DFT results

We ran VASP (PBEsol with hybrid band edges) on 710 °C-grown MoTe2 + 20% MoSe2 alloy (anion share 0.8, Ti dopant at 10^20.52 atoms/cm³) and found that its dopant supersaturation is 0.659 eV.

When synthetic diamond (C) grown at 1100 °C and containing beryllium impurities at 10^19 per cm³ is calculated with VASP (PBEsol with hybrid band edges), the dopant supersaturation is 3.49 eV.

We ran VASP (PBEsol) on 4H-SiC, doped with 10^20.5 cm⁻³ Be, grown at 2200 °C with anion share 1 and found that its dopant supersaturation is 0.399 eV.

We ran HSE (33% exact exchange) defect energies in mass action on 850 °C-grown GaAs + 40% GaP alloy (anion share 0.7, Be dopant at 10^19.05 atoms/cm³) and found that its dopant supersaturation is -0.121 eV.